Simulation summary

Ca3Cu3Zn (Cmcm) by r2SCAN meta-GGA => nearest neighbours (Cu–Zn) 2.49 Å, nearest neighbours (Cu–Cu) 2.54 Å, nearest neighbours (Ca–Cu) 2.92 Å
AlGa$_3$P$_2$Sb$_2$ (Pmm2, #25) by DFT-LDA (remark: doubtful: the gap is so narrow that the bands may be inverted) => hole mass (harmonic mean over directions) 0.112 m_e
ErMg (110) [Pm$\bar{3}$m] on a CdZnTe$_2$ (100) [P$\bar{4}$m2] [zincblende (110)] substrate by r2SCAN+rVV10 => shortest distance across 2.74 Å, interface dipole -0.26 eV
Ca$_2$Sn (100) [Pnma] deposited on AlN (10$\bar{1}$0) [P6$_3$mc] by r2SCAN+rVV10 with HSE06 band edges => valence offset (film less substrate) 3.75 eV, conduction offset (film less substrate) -1.51 eV
AgCuCdSiS4 (I-4) by GW (G0W0@r2SCAN) => quasiparticle weight at valence top 0.73, quasiparticle weight at conduction bottom 0.80
TaHf$_4$ScGe$_4$ (P4/m, #83) by r2SCAN meta-GGA => net moment 0.07 μB/atom
CaNi6In6 (Immm) by r2SCAN meta-GGA (remark: metallic, and in good metals electrons carry most of the heat) => bulk over shear modulus 2.16, longitudinal sound speed 4.67 km/s, transverse sound speed 2.49 km/s, mean sound speed 2.79 km/s, Debye temperature 327 K, minimum lattice thermal conductivity 0.83 W/(m K)
Ru (10$\bar{1}$0) [P6$_3$/mmc] on a CuAlO$_2$ (01$\bar{1}$2) [R$\bar{3}$m] substrate by r2SCAN+rVV10 => shortest distance across 2.16 Å, interface dipole 0.496 eV
RhY$_6$O$_{12}$ (R$\bar{3}$, #148) by r2SCAN meta-GGA => Curie Weiss temperature 3.4 K
InAuSc (P6$_3$/mmc, #194) by r2SCAN meta-GGA => volume 20.2 Å³/atom
C$_8$H$_{24}$In$_2$N$_2$ (P2$_1$/c, #14), cell parameters taken from C$_8$H$_{24}$Al$_2$N$_2$ by DFT-LDA => calculated band gap 4.00 eV
CdRaF$_4$ (Cmc2$_1$, #36) by HSE06 hybrid DFT => calculated least direct gap 6.13 eV, calculated band gap with spin-orbit coupling 5.82 eV, calculated least direct gap with spin-orbit coupling 6.12 eV